First-principles data

When Y3FeAlS7 (space group P63) is calculated with r²SCAN and HSE06, the low-frequency dielectric constant is 15.7. When chalcopyrite BeSiAs2 (space group I-42d) is calculated with r2SCAN meta-GGA, the low-frequency dielectric constant is 10.6.